r2SCAN+rVV10 predicts that Tl6SBr4 (P4/mnc) has an average QTAIM atomic volume of Tl of 30.5 Å3, an average QTAIM atomic volume of S of 25.9 Å3 and an average QTAIM atomic volume of Br of 34.5 Å3.

r²SCAN predicts that Mg8Cu2In (C2/m) has an average QTAIM atomic volume of Mg of 9.9 Å3, an average QTAIM atomic volume of Cu of 48.1 Å3 and an average QTAIM atomic volume of In of 53.2 Å3.

r2SCAN+U gives BaMnVF7 (C2/c) an average QTAIM atomic volume of Ba of 23.7 Å3, an average QTAIM atomic volume of Mn of 9.6 Å3, an average QTAIM atomic volume of V of 8.0 Å3 and an average QTAIM atomic volume of F of 13.1 Å3.

r2SCAN+rVV10 gives Cs2AgLuCl6 (Fm-3m) an average QTAIM atomic volume of Cs of 37.6 Å3, an average QTAIM atomic volume of Ag of 18.5 Å3, an average QTAIM atomic volume of Lu of 13.0 Å3 and an average QTAIM atomic volume of Cl of 30.9 Å3.

r²SCAN gives Hf4GaP (I422) an average QTAIM atomic volume of Hf of 17.8 Å3, an average QTAIM atomic volume of Ga of 19.1 Å3 and an average QTAIM atomic volume of P of 20.8 Å3.

r2SCAN+U predicts that PbBi2NiO6 (R3) has an average QTAIM atomic volume of Pb of 14.1 Å3, an average QTAIM atomic volume of Bi of 18.7 Å3, an average QTAIM atomic volume of Ni of 9.4 Å3 and an average QTAIM atomic volume of O of 13.0 Å3.

r²SCAN gives NbVFe (Amm2) an average QTAIM atomic volume of Nb of 16.1 Å3, an average QTAIM atomic volume of V of 12.4 Å3 and an average QTAIM atomic volume of Fe of 14.6 Å3.

r²SCAN gives Ti5NiPd4 (P4/mmm) an average QTAIM atomic volume of Ti of 10.7 Å3, an average QTAIM atomic volume of Ni of 16.7 Å3 and an average QTAIM atomic volume of Pd of 20.0 Å3.

r2SCAN+rVV10 predicts that Pd2RhTe6 (C2/m) has an average QTAIM atomic volume of Pd of 18.6 Å3, an average QTAIM atomic volume of Rh of 18.0 Å3 and an average QTAIM atomic volume of Te of 27.6 Å3.

r²SCAN gives HfZrCTe (P-6m2) an average QTAIM atomic volume of Hf of 13.4 Å3, an average QTAIM atomic volume of Zr of 13.7 Å3, an average QTAIM atomic volume of C of 15.7 Å3 and an average QTAIM atomic volume of Te of 28.8 Å3.

r²SCAN gives PtAgAuZn (P4mm) an average QTAIM atomic volume of Pt of 18.3 Å3, an average QTAIM atomic volume of Ag of 15.5 Å3, an average QTAIM atomic volume of Au of 19.1 Å3 and an average QTAIM atomic volume of Zn of 10.4 Å3.

r²SCAN predicts that cubic perovskite CsCaF3 (Pm-3m) has an average QTAIM atomic volume of Cs of 32.6 Å3, an average QTAIM atomic volume of Ca of 11.5 Å3 and an average QTAIM atomic volume of F of 16.0 Å3.